formula; symmetry; case; theory; γel [mJ/(mol K²)]
A15 Mo3Sn; Pm-3n; (110) plane strained biaxially by +0.8%; PBEsol+DMFT; 6.588